Computed values

r²SCAN predicts that the barium magnesium tetrafluoride(100) surface (Cmcm, No. 63) (BaMgF₄ termination above BaMgF₄) has a filled surface states above valence top of 0.31 eV and a tensile surface stress averaged over directions of 1.0 N/m.
r²SCAN predicts that the magnesium methanide(110) surface (Fm3̄m, No. 225) (a half-occupied layer of Mg₂C termination above Mg₂C) has a filled surface states above valence top of 0.27 eV, an empty surface states below conduction bottom of 0.13 eV and a tensile surface stress averaged over directions of 1.5 N/m.
r²SCAN+U predicts that the (10-1) surface of BaMoF6 (P-1) (ending in F over F, F and BaMo) has a filled surface states above valence top of 0.38 eV and a tensile surface stress averaged over directions of 0.8 N/m.
r²SCAN predicts that the Mg₅ZnO₆(101̄) surface (C2/m, No. 12) (Mg₅ZnO₆ termination above Mg₅ZnO₆) has a filled surface states above valence top of 0.12 eV, an empty surface states below conduction bottom of 0.76 eV and a tensile surface stress averaged over directions of 3.6 N/m.
r²SCAN predicts that the Gd₆IrO₁₂(101̄1) surface (R3̄, No. 148) (O termination above O and Gd) has a filled surface states above valence top of 0.51 eV and a tensile surface stress averaged over directions of -0.8 N/m.
r²SCAN predicts that a (100)-oriented surface of mitscherlichite (K₂CuCl₄·2H₂O) (2 Cl termination above 2 H) has a filled surface states above valence top of 0.27 eV and a tensile surface stress averaged over directions of 0.1 N/m.
r²SCAN+rVV10 predicts that the ordered Ca₃As₁.₅P₀.₅(001) surface (P2₁/c, No. 14) (a half-occupied layer of Ca₂As₂ termination above 2 Ca, AsP, 2 Ca and Ca₂As₂) has a filled surface states above valence top of 0.32 eV, an empty surface states below conduction bottom of 0.39 eV and a tensile surface stress averaged over directions of -0.4 N/m.
r²SCAN gives the (001) surface of Cu2UO2(PO4)2 (C2/m) (ending in half a plane of Cu over O) a filled surface states above valence top of 0.18 eV, an empty surface states below conduction bottom of 0.29 eV and a tensile surface stress averaged over directions of -1.7 N/m.
r²SCAN predicts that the (10-11) surface of YScO3 (R-3) (ending in O over Sc) has a filled surface states above valence top of 0.23 eV, an empty surface states below conduction bottom of 0.26 eV and a tensile surface stress averaged over directions of -1.0 N/m.
r²SCAN gives the Sr₂VO₄Cl(010) surface (Pbcm, No. 57) (Sr termination above 2 O) a filled surface states above valence top of 0.20 eV and a tensile surface stress averaged over directions of -0.6 N/m.
r²SCAN predicts that the CaFe2O4-type strontium yttrate(100) surface (a half-occupied layer of Sr termination above O) has a filled surface states above valence top of 0.29 eV, an empty surface states below conduction bottom of 1.31 eV and a tensile surface stress averaged over directions of 0.2 N/m.
r²SCAN+rVV10 gives the (100) surface of In2Se5 (I4/m) (ending in 2 Se over In2Se) a filled surface states above valence top of 0.13 eV and a tensile surface stress averaged over directions of 0.1 N/m.
r²SCAN predicts that a (011)-oriented surface of Al₂(B₃O₇)(OH) (Pnma, No. 62) (Al termination above H) has a filled surface states above valence top of 1.19 eV and a tensile surface stress averaged over directions of 1.7 N/m.
r²SCAN gives the rubidium hexafluorozirconate(011̄1) surface (P3̄m1, No. 164) (2 F termination above F) a filled surface states above valence top of 0.23 eV and a tensile surface stress averaged over directions of 0.3 N/m.
r²SCAN gives a (101)-oriented surface of barium molybdate(VI) (I4₁/amd, No. 141) (Ba termination above 2 O) a filled surface states above valence top of 0.15 eV and a tensile surface stress averaged over directions of 0.3 N/m.
r²SCAN+U predicts that a (010)-oriented surface of SnVO(PO₄) (P1̄, No. 2) (a half-occupied layer of O termination above V) has a filled surface states above valence top of 0.17 eV and a tensile surface stress averaged over directions of -0.1 N/m.